Calculated properties

We ran r2SCAN meta-GGA on Ga5 Pd1 Sr2 (space group Cmcm, No. 63) and found that its mean Bader basin volume V_Bader of Sr is 18.8 Å^3, its mean Bader basin volume V_Bader of Pd is 28.6 Å^3 and its mean Bader basin volume V_Bader of Ga is 21.6 Å^3.
When Ni2 Sr5 (space group C2/c, No. 15) is calculated with r2SCAN meta-GGA, the mean Bader basin volume V_Bader of Sr is 29.2 Å^3 and the mean Bader basin volume V_Bader of Ni is 52.1 Å^3.
We ran r2SCAN meta-GGA on Ca4 Ga5 Sc1 (space group P4/mmm, No. 123) and found that its mean Bader basin volume V_Bader of Ca is 14.7 Å^3, its mean Bader basin volume V_Bader of Sc is 12.7 Å^3 and its mean Bader basin volume V_Bader of Ga is 31.7 Å^3.
We ran r2SCAN meta-GGA on ThAu2Ge2 (space group I4/mmm) and found that its mean Bader basin volume V_Bader of Th is 23.4 Å^3, its mean Bader basin volume V_Bader of Au is 21.9 Å^3 and its mean Bader basin volume V_Bader of Ge is 17.5 Å^3.